Simulation summary

Task: estimate the DFT (r2SCAN) result for Fe₂La₂Si₂C (C2/m, #12).
Answer: elastic constant (C44) 58.2 GPa, elastic constant (C55) 37.6 GPa, elastic constant (C66) 55.5 GPa, elastic constant (C15) -2.8 GPa, elastic constant (C25) 2.6 GPa and elastic constant (C35) -30.6 GPa

Task: estimate the DFT (r2SCAN) result for InLa₄C (Cmcm, #63) (remark: elastically unstable).
Answer: elastic constant (C11) 99.8 GPa, elastic constant (C12) 26.0 GPa, elastic constant (C13) 18.2 GPa, elastic constant (C22) 37.4 GPa, elastic constant (C23) 10.6 GPa and elastic constant (C33) 83.8 GPa

Q: What does r2SCAN+rVV10 give for Y₃LaSb₄ (Cmmm, #65)?
A: The elastic constant (C44) is 25.8 GPa, the elastic constant (C55) is 67.7 GPa and the elastic constant (C66) is 25.9 GPa.

Q: What does DFT (r2SCAN) give for Zn₃Ni₂Ca₂ (C2/m, #12)?
A: The elastic constant (C11) is 86.5 GPa, the elastic constant (C12) is 34.8 GPa, the elastic constant (C13) is 36.1 GPa, the elastic constant (C22) is 126 GPa, the elastic constant (C23) is 75.8 GPa and the elastic constant (C33) is 112 GPa.

Q: What does DFT (r2SCAN) give for Ir₂RhLa₄ (C2/m, #12)?
A: The elastic constant (C46) is -4.9 GPa.

Q: What does DFT (r2SCAN) give for Al5C3N (P63/mmc)?
A: The elastic constant (C11) is 350 GPa, the elastic constant (C12) is 129 GPa, the elastic constant (C13) is 80.5 GPa, the elastic constant (C33) is 344 GPa and the elastic constant (C44) is 131 GPa.

Q: What does DFT (r2SCAN) give for BiPd₈Sb₂ (P1̄, #2)?
A: The elastic constant (C24) is 4.5 GPa, the elastic constant (C25) is 2.4 GPa, the elastic constant (C26) is 2.3 GPa, the elastic constant (C34) is 2.7 GPa, the elastic constant (C35) is -9.1 GPa and the elastic constant (C36) is -5.4 GPa.

Task: estimate the r2SCAN+U result for VTi₂O₄ (Fdd2, #43).
Answer: elastic constant (C44) 79.9 GPa, elastic constant (C55) 96.5 GPa and elastic constant (C66) 98.5 GPa

Q: What does DFT (r2SCAN) give for In₂Cu₄MgSc (P4/mmm, #123)?
A: The elastic constant (C11) is 182 GPa, the elastic constant (C12) is 29.2 GPa, the elastic constant (C13) is 84.8 GPa, the elastic constant (C33) is 130 GPa, the elastic constant (C44) is 71.6 GPa and the elastic constant (C66) is 19.6 GPa.

Task: estimate the DFT (r2SCAN) result for GaLiGeO₄ (R3̄, #148).
Answer: elastic constant (C11) 127 GPa, elastic constant (C12) 67.7 GPa, elastic constant (C13) 44.3 GPa, elastic constant (C33) 176 GPa, elastic constant (C44) 31.5 GPa and elastic constant (C14) 1.2 GPa

Task: estimate the r2SCAN+rVV10 result for GeAs₂Te₄ (Pnma, #62).
Answer: elastic constant (C44) 0.6 GPa, elastic constant (C55) 15.6 GPa and elastic constant (C66) 32.2 GPa

Q: What does DFT (r2SCAN) give for MnPt5 (C2/m)?
A: The elastic constant (C46) is -20.6 GPa.

Task: estimate the DFT (r2SCAN) result for Mo₃W (Cm, #8).
Answer: elastic constant (C44) 117 GPa, elastic constant (C55) 114 GPa, elastic constant (C66) 172 GPa, elastic constant (C15) 0.1 GPa, elastic constant (C25) -0.2 GPa and elastic constant (C35) -0.2 GPa

Task: estimate the r2SCAN+U result for Mo₆Zn₇O₂₄ (P1̄, #2).
Answer: elastic constant (C45) 3.2 GPa, elastic constant (C46) -2.1 GPa and elastic constant (C56) 0.7 GPa

Task: estimate the DFT (r2SCAN) result for CuCdSe₂O₆ (P2₁/c, #14).
Answer: elastic constant (C44) 16.4 GPa, elastic constant (C55) 22.8 GPa, elastic constant (C66) 14.2 GPa, elastic constant (C15) 1.3 GPa, elastic constant (C25) 6.5 GPa and elastic constant (C35) -1.1 GPa

Q: What does r2SCAN+rVV10 give for C₈H₇N₃O₄ (P1̄, #2)?
A: The elastic constant (C24) is -9.2 GPa, the elastic constant (C25) is 3.4 GPa, the elastic constant (C26) is -8.2 GPa, the elastic constant (C34) is -16.2 GPa, the elastic constant (C35) is -13.4 GPa and the elastic constant (C36) is 2.6 GPa.

Task: estimate the r2SCAN+rVV10 result for CuLaCaSe₃ (Cmcm, #63).
Answer: elastic constant (C11) 114 GPa, elastic constant (C12) 34.9 GPa, elastic constant (C13) 21.7 GPa, elastic constant (C22) 70.4 GPa, elastic constant (C23) 36.5 GPa and elastic constant (C33) 90.0 GPa

Task: estimate the r2SCAN+rVV10 result for LuTe₃ (Cmcm, #63).
Answer: elastic constant (C11) 105 GPa, elastic constant (C12) 12.0 GPa, elastic constant (C13) 76.3 GPa, elastic constant (C22) 62.7 GPa, elastic constant (C23) 10.6 GPa and elastic constant (C33) 109 GPa

Q: What does DFT (r2SCAN) give for V₂Ca₂O₇ (P1̄, #2)?
A: The elastic constant (C24) is 3.1 GPa, the elastic constant (C25) is -3.1 GPa, the elastic constant (C26) is -20.7 GPa, the elastic constant (C34) is -2.7 GPa, the elastic constant (C35) is 2.9 GPa and the elastic constant (C36) is -16.5 GPa.

Q: What does DFT (r2SCAN) give for IrAg₇F₁₂ (P1̄, #2)?
A: The elastic constant (C45) is -2.8 GPa, the elastic constant (C46) is 1.2 GPa and the elastic constant (C56) is -0.9 GPa.

Task: estimate the DFT (r2SCAN) result for InMg₂ (Pmmn, #59).
Answer: elastic constant (C11) 59.5 GPa, elastic constant (C12) 30.5 GPa, elastic constant (C13) 39.3 GPa, elastic constant (C22) 81.4 GPa, elastic constant (C23) 27.8 GPa and elastic constant (C33) 79.0 GPa

Task: estimate the r2SCAN+rVV10 result for YBa₅Se₆ (C2/m, #12).
Answer: elastic constant (C46) 14.3 GPa

Q: What does DFT (r2SCAN) give for Ca3CuRhO6 (C2/c)?
A: The elastic constant (C46) is 1.4 GPa.

Q: What does DFT (r2SCAN) give for Zn₅Sm (P6/mmm, #191)?
A: The elastic constant (C11) is 139 GPa, the elastic constant (C12) is 66.3 GPa, the elastic constant (C13) is 54.8 GPa, the elastic constant (C33) is 180 GPa and the elastic constant (C44) is 66.9 GPa.

Task: estimate the r2SCAN+rVV10 result for C3H11NO7P2Zn (P-1).
Answer: elastic constant (C11) 53.0 GPa, elastic constant (C12) 23.4 GPa, elastic constant (C13) 19.7 GPa, elastic constant (C22) 75.5 GPa, elastic constant (C23) 13.5 GPa and elastic constant (C33) 47.9 GPa

Task: estimate the r2SCAN+U result for FeVP₂O₈ (P2₁/m, #11).
Answer: elastic constant (C11) 137 GPa, elastic constant (C12) 8.7 GPa, elastic constant (C13) 61.0 GPa, elastic constant (C22) 135 GPa, elastic constant (C23) 3.5 GPa and elastic constant (C33) 174 GPa

Task: estimate the r2SCAN+rVV10 result for Sr₄P₂BrCl (P2/m, #10).
Answer: elastic constant (C44) 22.2 GPa, elastic constant (C55) 22.1 GPa, elastic constant (C66) 26.2 GPa, elastic constant (C15) -3.0 GPa, elastic constant (C25) 2.9 GPa and elastic constant (C35) 0.1 GPa

Task: estimate the r2SCAN+rVV10 result for AlH₅C₆OCl₂ (P1̄, #2).
Answer: elastic constant (C24) -2.2 GPa, elastic constant (C25) -0.1 GPa, elastic constant (C26) -2.6 GPa, elastic constant (C34) 5.9 GPa, elastic constant (C35) 0.4 GPa and elastic constant (C36) -0.3 GPa

Task: estimate the r2SCAN+rVV10 result for CrTeSe₄ (P2/m, #10).
Answer: elastic constant (C46) -7.1 GPa

Task: estimate the r2SCAN+U result for BaCo4InO7 (P1).
Answer: elastic constant (C24) -2.2 GPa, elastic constant (C25) 0.0 GPa, elastic constant (C26) 0.0 GPa, elastic constant (C34) 1.2 GPa, elastic constant (C35) 0.9 GPa and elastic constant (C36) -2.3 GPa

Q: What does DFT (r2SCAN) give for Sr₃Li₄Si₂N₆ (C2/m, #12)?
A: The elastic constant (C44) is 64.5 GPa, the elastic constant (C55) is 81.0 GPa, the elastic constant (C66) is 80.3 GPa, the elastic constant (C15) is 9.7 GPa, the elastic constant (C25) is 2.7 GPa and the elastic constant (C35) is 27.5 GPa.

Q: What does DFT (r2SCAN) give for CoMo₄Zr₉ (P6₃/mmc, #194)?
A: The elastic constant (C11) is 185 GPa, the elastic constant (C12) is 112 GPa, the elastic constant (C13) is 106 GPa, the elastic constant (C33) is 198 GPa and the elastic constant (C44) is 35.8 GPa.